Computed values

- P63/mmc Zr(10-10) on P42/nmc ZrO2(001): r2SCAN+rVV10 shortest nearest-neighbour distance across the interface 2.15 Å, interface dipole potential step ΔV -0.301 eV
- Pd(100) (Fm-3m)/RbO(011) (Immm) stack: r2SCAN+rVV10 shortest nearest-neighbour distance across the interface 3.18 Å, interface dipole potential step ΔV 3.38 eV
- Nb2GaC(0001) (P63/mmc)/MgSb2O6(101) (P42/mnm) stack: r2SCAN+rVV10 shortest nearest-neighbour distance across the interface 2.03 Å, interface dipole potential step ΔV -0.472 eV
- R-3m Sb(0001) on Fm-3m MgSe(100): r2SCAN+rVV10 shortest nearest-neighbour distance across the interface 3.17 Å, interface dipole potential step ΔV 0.103 eV
- Pbcn W2C(101) on Fm-3m HfO2(111): r2SCAN+rVV10 shortest nearest-neighbour distance across the interface 2.04 Å, interface dipole potential step ΔV 0.324 eV
- ZnS(100) (F-43m)/AlP(100) (F-43m) stack, lattice match 2: r2SCAN+rVV10 shortest nearest-neighbour distance across the interface 2.31 Å, interface dipole potential step ΔV 0.476 eV
- PbTiO3(100) (Pm-3m)/KMgH3(100) (Pm-3m) stack: r2SCAN+rVV10 shortest nearest-neighbour distance across the interface 1.88 Å
- I-42d MgSiAs2(001) on F-43m AlAs(100), fit 2: r2SCAN+rVV10 smallest atom-to-atom distance between the two slabs 2.36 Å
- NbN(10-10) (P-6m2)/4H SiC(10-10) stack: r2SCAN+rVV10 shortest nearest-neighbour distance across the interface 1.54 Å, interface dipole potential step ΔV 1.17 eV
- Nb5N6(0001) (P63/mcm)/Mg3Sb2(0001) (P-3m1) stack: r2SCAN+rVV10 shortest nearest-neighbour distance across the interface 2.07 Å, interface dipole potential step ΔV 0.42 eV
- C(100) (Fd-3m)/PbTiO3(100) (P4mm) stack: r2SCAN+rVV10 shortest nearest-neighbour distance across the interface 1.43 Å
- NbGa3(101) (I4/mmm)/RbSmS2(0001) (R-3m) stack: r2SCAN+rVV10 shortest nearest-neighbour distance across the interface 3.41 Å, interface dipole potential step ΔV 2.23 eV